When Ga5InP5As (space group P1) is calculated with SevenNet-l3i5+D3(BJ) (machine-learned potential), the unit cell volume (12 atoms) is 260.2 Å³.

When KCuGaF6 (space group C2) is calculated with PBEsol, the unit cell volume is 273.9 Å³, the number of formula units Z is 2 and the volume per atom is 15.22 Å³.